r²SCAN predicts that Bi2Pd7Ca (I4/mmm) has a mean Bader basin volume (Ca) of 11.3 Å³, a mean Bader basin volume (Pd) of 19.6 Å³ and a mean Bader basin volume (Bi) of 22.2 Å³.